r²SCAN with spin-orbit coupling in second variation gives MnCuPo2 (P4/nmm) an orbital moment mL of the most magnetic atom calculated with r²SCAN of 0.107 μ_B.